First-principles data

InSb(110) deposited on InGaSb2(100) [zincblende (110)] by r²SCAN+rVV10 with dielectric-dependent hybrid r²SCAN band edges (remark: not checked against measurements) => valence band offset ΔEv (positive if lower in the substrate) -0.06 eV, conduction band offset ΔEc (positive if lower in the substrate) -0.05 eV
melt-quenched amorphous Ta0.7Hf0.22Nb0.08O2.39 by r²SCAN+rVV10 (remark: a learned potential made the glass) => Cahill minimum lattice thermal conductivity at 300 K 0.76 W/m·K, high-temperature amorphous limit of thermal conductivity (Cahill–Pohl) 0.81 W/m·K, longitudinal speed of sound 4.06 km s⁻¹, transverse sound velocity 2.18 km s⁻¹
KNdTe4 (P4/nbm) by r²SCAN and r²SCAN+rVV10 => ε_inf 8.93, vibrational part of the static dielectric constant 2.92, refractive index n 2.99, optical anisotropy Δn 1.139, reflectance in the transparent region below the gap 0.249, αel 36.0 Å³ per formula unit
monoclinic scandium niobium oxide (ScNbO4) (C2/c, #15) by optPBE-vdW => bulk elastic modulus 153 GPa
trigonal K2Pb2Ge2O7 (P-3, #147) by r2SCAN => conduction-band density-of-states effective mass 0.96 m0, effective density of states in the conduction band at 300 K 2.4e+19 cm⁻³, spacing of the two lowest CBs 1.70 eV, hole mass 3.4 m0, hole DOS mass mdh 4.4 m0, Nv at 300 K 2.3e+20 cm⁻³
orthorhombic SbPSe3 (Pnma, #62) by r²SCAN+rVV10 => electron effective mass along b 0.097 m0, electron effective mass along a 0.14 m0, c-axis electron effective mass 1.5 m0
C (Fd-3m), interstitial H by HSE06 (remark: shallow levels aren't counted) => highest charge state in which the defect is stable 1 e, lowest stable q -1 e
HgCdO2 (R-3m) by HSE06 => ε_inf 4.57, refractive index n 2.14, optical anisotropy Δn 0.342, reflectance in the transparent region below the gap 0.131, αel 8.52 Å³ per formula unit